Computed values

CaF8Mg2V (space group Cmmm, #65), at 600 K
functional: r2SCAN+U
intragrain lattice thermal conductivity along a for a grain size of 100 nm: 4.1 W/m-K
intragrain lattice thermal conductivity along b for a grain size of 100 nm: 3.3 W/m-K
c-axis lattice thermal conductivity of a single 100 nm grain: 5.0 W/m-K

Cl6IPu (space group C2/m, #12)
functional: r2SCAN+rVV10
m*_DOS (electrons): 12 mₑ
N_C (300 K): 1.1e+21 cm^-3
CB1–CB2 separation within the CBM spin channel: 0.00 eV
hole mass: 3.3 mₑ
hole DOS effective mass: 7.3 mₑ
valence band effective density of states N_v at room temperature: 4.9e+20 cm^-3